Calculated properties

We ran PET-MAD, harmonic, on a structure that the potential relaxed and DFT didn't on Rh3Zn5 (Pnma) and found that its ratio of the lowest phonon gap's upper edge to its lower (1 if there is no gap) by a learned potential is 1, its zero-point energy by a learned potential is 29.6 meV per atom and its vibrational entropy at 298 K by a learned potential is 272.0 J/(mol K).

When TlBAs2 (I-42d) is calculated with r²SCAN, harmonic, the ratio of the lowest phonon gap's upper edge to its lower (1 if there is no gap) by r2SCAN is 2.02, the zero-point energy by r2SCAN is 44.9 meV per atom, the vibrational entropy at 298 K by r2SCAN is 123.2 J/(mol K) and the harmonic heat capacity at 298 K by r2SCAN is 86.0 J/(mol K).

We ran PBEsol, harmonic on ThTiO4 (I41/a) and found that its ratio of the lowest phonon gap's upper edge to its lower (1 if there is no gap) by PBEsol is 1.03, its zero-point energy by PBEsol is 63.3 meV per atom and its vibrational entropy at 298 K by PBEsol is 126.0 J/(mol K).

We ran PET-OMAD-S (machine-learned potential) on ordered Sc0.5Al0.5N (P-4m2) and found that its lowest optical phonon at the zone centre (negative if imaginary) is 267.3 cm⁻¹, its mean linear thermal expansion coefficient at 300 K is 3.693 10⁻⁶/K, its mean Grüneisen parameter at 300 K is 0.787, its heat capacity at constant pressure at 300 K is 34.72 J/(mol K) and its entropy at 298.15 K is 27.72 J/(mol K).

When ordered Sn0.5Si0.5C (P-4m2) is calculated with GGA-PBEsol, the mean linear thermal expansion coefficient at 300 K is 3.287 10⁻⁶/K, the mean Grüneisen parameter at 300 K is 0.820, the heat capacity at constant pressure at 300 K is 32.70 J/(mol K) and the entropy at 298.15 K is 28.48 J/(mol K).

When Cs2AuI7 (I4/mmm) (element: Cs) is calculated with PBEsol, harmonic, the ratio of the lowest phonon gap's upper edge to its lower (1 if there is no gap) by PBEsol is 1.07, the zero-point energy by PBEsol is 11.4 meV per atom, the vibrational entropy at 298 K by PBEsol is 640 J/(mol K), the harmonic heat capacity at 298 K by PBEsol is 246 J/(mol K) and the mean frequency of Cs's vibrations by PBEsol is 19 cm⁻¹.

When V2OsSi (Ama2) is calculated with PBEsol, harmonic, the ratio of the lowest phonon gap's upper edge to its lower (1 if there is no gap) by PBEsol is 1, the zero-point energy by PBEsol is 47.0 meV per atom, the vibrational entropy at 298 K by PBEsol is 94.8 J/(mol K) and the harmonic heat capacity at 298 K by PBEsol is 87.2 J/(mol K).

When GaAl2PAs2 (Cm) is calculated with GGA-PBEsol, the lowest optical phonon at the zone centre (negative if imaginary) is 83.82 cm⁻¹, the mean electronic relative permittivity is 10.13, the mean linear thermal expansion coefficient at 300 K is 3.794 10⁻⁶/K, the mean Grüneisen parameter at 300 K is 0.522, the heat capacity at constant pressure at 300 K is 132.24 J/(mol K) and the entropy at 298.15 K is 165.96 J/(mol K).

When PmTeCl (P4/nmm) is calculated with PBEsol, harmonic, at constant volume, the harmonic heat capacity at 298 K by PBEsol is 72.0 J/(mol K).

When cubic calcium difluoride (CaF2) is calculated with r²SCAN, harmonic, at constant volume, the harmonic heat capacity at 298 K by r2SCAN is 65.1 J/(mol K). Experiment gives CaF2 (Fm-3m) a heat capacity of 67.03 J/(mol K).

When HfIrGe (Pnma) (element: Ge) is calculated with PBEsol, harmonic, the ratio of the lowest phonon gap's upper edge to its lower (1 if there is no gap) by PBEsol is 1.28, the zero-point energy by PBEsol is 27.7 meV per atom, the vibrational entropy at 298 K by PBEsol is 110.1 J/(mol K), the mean frequency of Ge's vibrations by PBEsol is 217 cm⁻¹, the mean force constant of Ge by PBEsol is 218 N/m and the root-mean-square displacement of Ge along one axis at 0 K by PBEsol is 0.036 Å.

We ran r²SCAN+U, harmonic, at constant volume on CeMgF6 (R-3) and found that its harmonic heat capacity at 298 K by r2SCAN+U is 171.2 J/(mol K).

We ran r²SCAN+rVV10, harmonic on tetragonal bismuth(III) oxyiodide (BiOI) (P4/nmm) and found that its ratio of the lowest phonon gap's upper edge to its lower (1 if there is no gap) by r2SCAN is 1.49, its zero-point energy by r2SCAN is 32.3 meV per atom and its vibrational entropy at 298 K by r2SCAN is 114.3 J/(mol K).

We ran PET-OMAD-S (machine-learned potential) on B2 ScZn (Pm-3m) and found that its mean linear thermal expansion coefficient at 300 K is 13.36 10⁻⁶/K, its mean Grüneisen parameter at 300 K is 1.366, its heat capacity at constant pressure at 300 K is 48.30 J/(mol K) and its entropy at 298.15 K is 70.82 J/(mol K).

When ordered Zr0.75Ti0.25C (Pm-3m) is calculated with PET-OMAD-S (machine-learned potential), the mean linear thermal expansion coefficient at 300 K is 8.251 10⁻⁶/K, the mean Grüneisen parameter at 300 K is 2.062, the heat capacity at constant pressure at 300 K is 38.36 J/(mol K) and the entropy at 298.15 K is 33.80 J/(mol K).

When cesium hexabromobismuthate(III) (Cs3BiBr6) (P42/m) is calculated with PBEsol, harmonic, the ratio of the lowest phonon gap's upper edge to its lower (1 if there is no gap) by PBEsol is 1.46, the zero-point energy by PBEsol is 12.6 meV per atom and the vibrational entropy at 298 K by PBEsol is 574 J/(mol K).

We ran GGA-PBEsol on AgPt (P-3m1) and found that its entropy at 298.15 K is 81.46 J/(mol K).

We ran PBEsol, quasi-harmonic to first order, at constant pressure, with the electrons' part, if any on NdRuSi3 (I4mm) and found that its heat capacity at constant pressure at 300 K by PBEsol is 114.0 J/(mol K).

We ran GGA-PBEsol on Cu3Au-type PdCu3 and found that its lowest optical phonon at the zone centre (negative if imaginary) is 154.3 cm⁻¹, its mean linear thermal expansion coefficient at 300 K is 12.70 10⁻⁶/K, its mean Grüneisen parameter at 300 K is 2.074, its heat capacity at constant pressure at 300 K is 97.44 J/(mol K) and its entropy at 298.15 K is 130.80 J/(mol K).

When In2ScN3 (P-3m1) is calculated with GGA-PBEsol, the entropy at 298.15 K is 128.28 J/(mol K).

We ran PBEsol, quasi-harmonic to first order, at constant pressure on PrAcI6 (P-6) and found that its heat capacity at constant pressure at 300 K by PBEsol is 201.6 J/(mol K).

We ran a learned potential, quasi-harmonic to first order, at constant pressure, on a structure that the potential relaxed and DFT didn't on La3Au3Sb4 (I-43d) and found that its heat capacity at constant pressure at 300 K by a learned potential is 248 J/(mol K).

When BaIn2O4 (Fd-3m) is calculated with PBEsol, harmonic, the ratio of the lowest phonon gap's upper edge to its lower (1 if there is no gap) by PBEsol is 1.06, the zero-point energy by PBEsol is 50.4 meV per atom and the vibrational entropy at 298 K by PBEsol is 177.1 J/(mol K).

When TaTiRh6 (Fm-3m) is calculated with GGA-PBEsol, the mean linear thermal expansion coefficient at 300 K is 7.537 10⁻⁶/K, the mean Grüneisen parameter at 300 K is 2.211, the heat capacity at constant pressure at 300 K is 194.00 J/(mol K) and the entropy at 298.15 K is 247.84 J/(mol K).